Calculations on SrAgAu2Ga [I-4m2] with r2SCAN yield a field gradient Vzz (Sr) of 4.14 ×10²¹ V/m², a field gradient's asymmetry (Sr) of 0.00, a quadrupole coupling size (Sr) of 30.5 MHz, a highest NQR line (Sr) of 5.09 MHz, a field gradient Vzz (Ag) of 1.21 ×10²¹ V/m² and a field gradient's asymmetry (Ag) of 0.00.
Calculations on LiCa3Bi2H [Pnma] with r²SCAN+rVV10 yield a field gradient Vzz (Li) of 0.114 ×10²¹ V/m², a field gradient's asymmetry (Li) of 0.40, a quadrupole coupling size (Li) of 0.110 MHz, a highest NQR line (Li) of 0.057 MHz, a field gradient Vzz (H) of 0.042 ×10²¹ V/m² and a field gradient's asymmetry (H) of 0.86.
With r2SCAN, we obtain for BeCrCm3S7 [P6_3] a field gradient Vzz (Be) of 0.084 ×10²¹ V/m², a field gradient's asymmetry (Be) of 0.02, a quadrupole coupling size (Be) of 0.108 MHz, a highest NQR line (Be) of 0.054 MHz, a field gradient Vzz (Cr) of -1.09 ×10²¹ V/m² and a field gradient's asymmetry (Cr) of 0.01.
Calculations on Ti2Ta4In3C3 [C2/c] with r2SCAN yield a field gradient Vzz (Ti) of 1.72 ×10²¹ V/m², a field gradient's asymmetry (Ti) of 0.25, a quadrupole coupling size (Ti) of 10.3 MHz and a highest NQR line (Ti) of 2.19 MHz.
Calculations on CsBa2Ni2H11 [I4/mmm] with r2SCAN yield a field gradient Vzz (Cs) of 0.93 ×10²¹ V/m², a field gradient's asymmetry (Cs) of 0.00, a quadrupole coupling size (Cs) of 0.077 MHz, a highest NQR line (Cs) of 0.017 MHz, a field gradient Vzz (Ba) of 0.92 ×10²¹ V/m² and a field gradient's asymmetry (Ba) of 0.00.
With r2SCAN, we obtain for Zr5Co2Ge [I4/mcm] a field gradient Vzz (Co) of 4.83 ×10²¹ V/m², a field gradient's asymmetry (Co) of 0.08, a quadrupole coupling size (Co) of 49.0 MHz, a highest NQR line (Co) of 10.5 MHz, a field gradient Vzz (Ge) of 5.20 ×10²¹ V/m² and a field gradient's asymmetry (Ge) of 0.01.
Calculations on Ca2TiO4 [Fddd] with r2SCAN yield a field gradient Vzz (Ca) of -5.13 ×10²¹ V/m², a field gradient's asymmetry (Ca) of 0.36, a quadrupole coupling size (Ca) of 5.06 MHz, a highest NQR line (Ca) of 1.07 MHz, a field gradient Vzz (Ti) of -5.96 ×10²¹ V/m² and a field gradient's asymmetry (Ti) of 0.83.
With r2SCAN, we obtain for La2Sc4Sn3O2 [I4/mmm] a field gradient Vzz (La) of 1.51 ×10²¹ V/m², a field gradient's asymmetry (La) of 0.00, a quadrupole coupling size (La) of 7.50 MHz, a highest NQR line (La) of 1.61 MHz, a field gradient Vzz (Sc) of -2.06 ×10²¹ V/m² and a field gradient's asymmetry (Sc) of 0.35.
With r²SCAN+rVV10, we obtain for CsHgHfTe3 [P-1] a field gradient Vzz (Cs) of 7.95 ×10²¹ V/m², a field gradient's asymmetry (Cs) of 0.25, a quadrupole coupling size (Cs) of 0.659 MHz, a highest NQR line (Cs) of 0.140 MHz and a field gradient Vzz (Hf) of -10.5 ×10²¹ V/m².
Calculations on Cs2PbGeCl6 [Fm-3m] with r²SCAN+rVV10 yield a field gradient Vzz (Cs) of 0.00 ×10²¹ V/m², a field gradient Vzz (Pb) of 0.00 ×10²¹ V/m², a field gradient Vzz (Ge) of 0.00 ×10²¹ V/m², a field gradient Vzz (Cl) of 10.4 ×10²¹ V/m², a field gradient's asymmetry (Cl) of 0.00 and a quadrupole coupling size (Cl) of 20.6 MHz.
With r²SCAN+rVV10, we obtain for Cs5As2Cl2 [Cmce] a field gradient Vzz (As) of -23.8 ×10²¹ V/m², a field gradient's asymmetry (As) of 0.44, a quadrupole coupling size (As) of 179 MHz, a highest NQR line (As) of 92.5 MHz, a field gradient Vzz (Cl) of 0.55 ×10²¹ V/m² and a field gradient's asymmetry (Cl) of 0.15.
With r²SCAN+rVV10, we obtain for SbAsTe3 [Pnma] a field gradient Vzz (Sb) of 4.65 ×10²¹ V/m², a field gradient's asymmetry (Sb) of 0.67, a quadrupole coupling size (Sb) of 61.0 MHz, a highest NQR line (Sb) of 17.0 MHz, a field gradient Vzz (As) of -6.69 ×10²¹ V/m² and a field gradient's asymmetry (As) of 0.03.
Calculations on Y7AlS5 [Cmcm] with r2SCAN yield a field gradient Vzz (Al) of 1.28 ×10²¹ V/m², a field gradient's asymmetry (Al) of 0.34, a quadrupole coupling size (Al) of 4.55 MHz and a highest NQR line (Al) of 1.34 MHz.
With r2SCAN, we obtain for Zr3NiIr2Al3 [P-62m] a field gradient Vzz (Zr) of 6.51 ×10²¹ V/m², a field gradient's asymmetry (Zr) of 0.33, a quadrupole coupling size (Zr) of 27.7 MHz, a highest NQR line (Zr) of 8.14 MHz, a field gradient Vzz (Ni) of 2.75 ×10²¹ V/m² and a field gradient's asymmetry (Ni) of 0.00.
Calculations on C11H16BrClNOPt [P-1] with r²SCAN+rVV10 yield a field gradient Vzz (Cl) of 17.2 ×10²¹ V/m², a field gradient's asymmetry (Cl) of 0.10, a quadrupole coupling size (Cl) of 34.0 MHz and a highest NQR line (Cl) of 17.0 MHz.
With r2SCAN, we obtain for YPdPt4Al2 [I4/mmm] a field gradient Vzz (Al) of -0.56 ×10²¹ V/m², a field gradient's asymmetry (Al) of 0.00, a quadrupole coupling size (Al) of 1.99 MHz and a highest NQR line (Al) of 0.597 MHz.